Computed values

r2SCAN gives PbRuPu2 (P4/mmm, No. 123) a ⟨V_Bader⟩(Pu) of 21.9 Å^3, a ⟨V_Bader⟩(Ru) of 21.5 Å^3 and a ⟨V_Bader⟩(Pb) of 30.9 Å^3.
r2SCAN predicts that ScCu4Ag (F-43m) has a ⟨V_Bader⟩(Sc) of 10.8 Å^3, a ⟨V_Bader⟩(Cu) of 13.4 Å^3 and a ⟨V_Bader⟩(Ag) of 18.6 Å^3.
r2SCAN gives SrHfS3 (Pmc21) a ⟨V_Bader⟩(Sr) of 19.9 Å^3, a ⟨V_Bader⟩(Hf) of 12.0 Å^3 and a ⟨V_Bader⟩(S) of 28.7 Å^3.
r2SCAN+U+rVV10 gives MnFr2Cl6 (Fm-3m, No. 225) a ⟨V_Bader⟩(Fr) of 39.0 Å^3, a ⟨V_Bader⟩(Mn) of 8.4 Å^3 and a ⟨V_Bader⟩(Cl) of 30.2 Å^3.